Calculated properties

Task: estimate the r2SCAN meta-GGA result for CuAg5Au2 (No. 55).
Answer: cell volume V (Z = 2) 266.2 Å³

Task: estimate the DFT (PBEsol) result for ordered CsPbI0.75Cl2.25 (No. 6).
Answer: volume of the conventional unit cell 713.6 Å³ and number of atoms in the cell 20

Task: estimate the r2SCAN meta-GGA result for Ba2Al2P2O (No. 139).
Answer: unit cell volume (Z = 2) 337.9 Å³

Task: estimate the r2SCAN meta-GGA result for IrZn8 (No. 139).
Answer: conventional cell volume 248.9 Å³ and number of formula units Z 2

Q: What does r2SCAN meta-GGA give for YMg2Au2Zn2 (R-3m)?
A: The unit cell volume (hexagonal axes, 21 atoms) is 410.8 Å³ and the volume per atom is 19.56 Å³.

Task: estimate the DFT (PBEsol) result for beta-Fe2PO5.
Answer: conventional cell volume 354.1 Å³, number of atoms in the cell 32 and volume per atom 11.06 Å³

Task: estimate the TPSS result for PbNbO3 (No. 221).
Answer: unit-cell volume 67.33 Å³ and number of formula units Z 1

Task: estimate the HSE06 hybrid DFT result for CsLa(SeO3)I2 (No. 11).
Answer: unit-cell volume (Z = 2) 527.8 Å³

Task: estimate the r2SCAN+rVV10 result for Ni2MnTe3 (No. 11).
Answer: unit cell volume (12 atoms) 264.0 Å³ and volume per atom 22.00 Å³

Task: estimate the PBE+U result for LiPtFeF6 (No. 163).
Answer: unit-cell volume 222.3 Å³ and number of formula units Z 2

Task: estimate the DFT (PBEsol) result for ScTaRuIn (No. 99).
Answer: unit cell volume (4 atoms) 72.61 Å³

Q: What does DFT (PBEsol) give for RhCu4Ag4 (No. 139)?
A: The unit cell volume (Z = 2) is 252.2 Å³ and the volume per atom is 14.01 Å³.